Computed values

Task: estimate the DFT-LDA result for GaYSi₂O₇ (space group C2).
Answer: volume of the unit cell 241.0 Å³ and number of atoms in the cell 22

Task: estimate the PBE+D3(BJ) result for WTaS₂Se₂ (space group P6̄m2).
Answer: volume of the unit cell (6 atoms) 115.9 Å³

Q: What does r²SCAN+U give for WTl₂F₆ (space group P2₁/c)?
A: The volume of the unit cell is 340.9 Å³, the number of atoms in the cell is 18 and the volume per atom is 18.94 Å³.

Q: What does DFT (PBEsol) give for InHgCuS₃ (space group P1)?
A: The volume of the unit cell (Z = 1) is 133.2 Å³.

Task: estimate the optB88-vdW result for AgLaO₂ (space group R3̄m).
Answer: volume of the unit cell (hexagonal axes, 12 atoms) 238.6 Å³ and volume per atom 19.88 Å³

Task: estimate the r²SCAN+rVV10 result for V₄I₃Br₅ (space group Cm) (remark: not the ground state).
Answer: volume of the unit cell 680.4 Å³ and number of formula units Z 2

Task: estimate the r2SCAN meta-GGA result for SnHgCaSr (space group P4/nmm).
Answer: volume of the unit cell 240.6 Å³, number of atoms in the cell 8 and volume per atom 30.08 Å³

Task: estimate the PET-OMat-S (machine-learned potential) result for GaCoMn₂N (space group P4/mmm).
Answer: volume of the unit cell (Z = 1) 53.76 Å³

Q: What does PET-MAD-S 1.6 (machine-learned potential) give for LuY₃N₄ (space group Pm3̄m)?
A: The volume of the unit cell is 115.2 Å³, the number of atoms in the cell is 8 and the volume per atom is 14.40 Å³.

Q: What does SevenNet-l3i5 (machine-learned potential) give for NbTaRb₂O₆ (space group Pmm2)?
A: The volume of the unit cell is 173.4 Å³ and the number of formula units Z is 1.

Task: estimate the DFT (PBE) result for MoWO₆ (space group P4/mmm).
Answer: volume of the unit cell 111.6 Å³ and number of atoms in the cell 8

Q: What does r²SCAN+U give for nickel(II) metavanadate (space group P4₂/mnm)?
A: The volume of the unit cell (Z = 2) is 176.2 Å³.

Q: What does r²SCAN+U give for CaCo2O4 (space group Pnma)?
A: The volume of the unit cell is 261.5 Å³ and the number of atoms in the cell is 28.

Task: estimate the DFT (PBEsol) result for Sc2YN3 (space group Immm).
Answer: volume of the unit cell (Z = 2) 147.1 Å³

Q: What does HSE06 hybrid DFT give for Al₄In₃P₇ (space group R3m)?
A: The volume of the unit cell (hexagonal axes, Z = 3) is 950.3 Å³.

Q: What does r2SCAN meta-GGA give for 2H-CuScO₂?
A: The volume of the unit cell is 101.7 Å³ and the number of atoms in the cell is 8.

Task: estimate the r²SCAN+rVV10 result for Pb₃Mn₂Se₂Te₃ (space group R3m) (remark: not the ground state).
Answer: volume of the unit cell (hexagonal axes) 843.3 Å³ and number of formula units Z 3

Task: estimate the r2SCAN meta-GGA result for PuAgIn (space group P-6m2).
Answer: volume of the unit cell (Z = 1) 69.63 Å³

Task: estimate the DFT (PBEsol) result for Sc₅Sb₄S (space group Immm).
Answer: volume of the unit cell (20 atoms) 460.3 Å³

Q: What does MACE-MPA-0 (machine-learned potential) give for SrSnHfZrO6 (space group R3m)?
A: The volume of the unit cell (hexagonal axes) is 447.0 Å³ and the number of formula units Z is 3.

Q: What does DFT-LDA give for Sc₂I₃Br₃ (space group R3)?
A: The volume of the unit cell (hexagonal axes) is 759.2 Å³, the number of atoms in the cell is 24 and the volume per atom is 31.64 Å³.

Q: What does r2SCAN meta-GGA give for tetragonal barium molybdate(VI)?
A: The volume of the unit cell (Z = 4) is 402.5 Å³.

Q: What does vdW-DF2 give for monoclinic chromic chloride?
A: The volume of the unit cell is 386.9 Å³ and the number of atoms in the cell is 16.

Q: What does r²SCAN+D4 give for Ta₄Se₉ (space group R3m)?
A: The volume of the unit cell (hexagonal axes) is 1031 Å³ and the number of atoms in the cell is 39.